| formula | space group | method | result |
|---|---|---|---|
| Pd5Si2 | C2/c | DFT (r2SCAN) | conventional cell volume (28 atoms) 411.6 Å³ |
| orthorhombic CaN8Si6 | #44 | PBEsol+D3(BJ) | conventional cell volume (30 atoms) 344.4 Å³ |
| Cs2AgVS4 | Fddd | r2SCAN-L | volume of the unit cell 2006 Å³; number of atoms in the cell 64; volume per atom 31.34 Å³ |
| Zr11N12 | P-3m1 | DFT (PBEsol) | unit cell volume 273.7 Å³; number of formula units Z 1 |
| trigonal Co5NiPd2 | #156 | DFT-LDA | cell volume V (Z = 1) 89.91 Å³ |
| orthorhombic BeK2P2 | #62 | r2SCAN+rVV10 | unit cell volume 452.8 Å³; number of atoms in the cell 20; volume per atom 22.64 Å³ |
| rhombohedral F6TaTl | #166 | hybrid DFT (HSE06) | unit cell volume (hexagonal axes) 456.1 Å³; number of formula units Z 3 |
| scheelite-type AsO4Y | - | DFT (r2SCAN) | unit-cell volume 280.1 Å³; number of atoms in the cell 24 |
| scheelite-type CaMoO4 | #88 | r2SCANh | cell volume 309.4 Å³; number of formula units Z 4 |
| monoclinic AgCuF4 | #14 | DFT (r2SCAN) | cell volume (Z = 2) 148.7 Å³ |
| NiPbTeO6 | P312 | DFT (r2SCAN) | unit cell volume 119.1 Å³; number of atoms in the cell 9 |
| B3 AgBr | - | MS2 | unit cell volume 242.9 Å³; number of atoms in the cell 8 |
| Cu6SbAsSe8 | Amm2 | PET-OMat-S (machine-learned potential) | volume of the conventional unit cell (32 atoms) 732.2 Å³ |
| hexagonal NbPdSi | #194 | DFT (r2SCAN) | unit cell volume (6 atoms) 91.18 Å³ |
| monoclinic O5Ti3 | #12 | r2SCAN+rVV10 | volume of the conventional unit cell (16 atoms) 168.8 Å³ |
| triclinic GeLiS2 | #2 | DFT (r2SCAN) | unit cell volume 507.6 Å³; number of atoms in the cell 24; volume per atom 21.15 Å³ |
| AlNb2C2 | Immm | r2SCAN+SOC | unit-cell volume (Z = 2) 124.0 Å³; volume per atom 12.40 Å³ |
| trigonal Ba2HfO9SrZr2 | #164 | hybrid DFT (HSE06) | cell volume 216.5 Å³; number of atoms in the cell 15 |
| trigonal Ag2Co3CuO6 | #164 | r2SCAN+U | volume of the unit cell 126.7 Å³; number of atoms in the cell 12; volume per atom 10.56 Å³ |
| orthorhombic InSbSe | #62 | rev-vdW-DF2 | unit cell volume (Z = 4) 364.1 Å³ |
| orthorhombic PbS2Se2Zn3 | #25 | DFT (r2SCAN) | unit cell volume 195.4 Å³; number of atoms in the cell 8 |
| tetragonal BeMg2Te4Zn | #121 | DFT (r2SCAN) | volume of the unit cell (16 atoms) 471.0 Å³ |
| Sr2Cu5Si3 | Ibam | DFT (r2SCAN) | unit cell volume (Z = 4) 691.2 Å³ |
| Ru2O3 | C2/c | MACE-MPA-0 (machine-learned potential) | cell volume 212.8 Å³; number of formula units Z 4 |
| Cu2HgSiSeS3 | Cm | DFT (r2SCAN) | cell volume (Z = 2) 319.2 Å³; volume per atom 19.95 Å³ |
| orthorhombic BiSbTh | #62 | DFT (r2SCAN) | conventional cell volume 372.0 Å³; number of formula units Z 4 |
| monoclinic CeLaLi2S4 | #10 | DFT (r2SCAN) | volume of the conventional unit cell 183.4 Å³; number of atoms in the cell 8; volume per atom 22.93 Å³ |
| orthorhombic HgLa2Pd4Zn3 | #21 | DFT (r2SCAN) | unit cell volume 402.9 Å³; number of formula units Z 2; volume per atom 20.14 Å³ |
| rhombohedral BY2 | #166 | DFT (r2SCAN) | unit cell volume (hexagonal axes, 9 atoms) 239.6 Å³ |
| tetragonal Cr2Zr | #141 | DFT (r2SCAN) | volume of the conventional unit cell 200.4 Å³; number of atoms in the cell 12 |
| tetragonal ReSi2W2 | #127 | DFT (r2SCAN) | unit cell volume (Z = 2) 140.3 Å³ |
| cubic AgAmCl6Fr2 | #225 | r2SCAN+rVV10 | unit-cell volume 1253 Å³; number of atoms in the cell 40 |